DFT results

Crystal	Space group	Method	Volume of the unit cell [Å³]	Number of formula units Z
Al3GaP2AsSb	Pmm2	r²SCAN	184.7	1